Simulation summary

Crystal & Space group & Case & Functional & Binding energy of one added F atom [eV] & Volume that one added F atom takes up [Å³] & Change of the cell's net moment with one F atom added [μB] \\
\hline
BaNb7O9 & P4/mmm & interstitial F & r2SCAN meta-GGA & 1.66 & 3.1 & 0.00 \\